Crystal	Symmetry	Functional	Remark	Result
europium aluminum silicide (EuAl₂Si₂)	P-3m1, trigonal	PET-OMat-S (machine-learned potential)	-	unit cell volume 107.4 Å³; number of atoms in the cell 5
Kr	Im-3m	r2SCAN+D3(BJ)	doubtful: two programs disagree under rVV10	volume of the conventional unit cell 94.98 Å³; number of atoms in the cell 2
zinc-blende GaAs	-	PET-MAD-S 1.6+D3(BJ) (machine-learned potential)	-	unit cell volume (8 atoms) 179.6 Å³
AgZnVS₂O₂	C2, monoclinic	DFT (PBEsol)	-	volume of the unit cell 260.4 Å³; number of atoms in the cell 14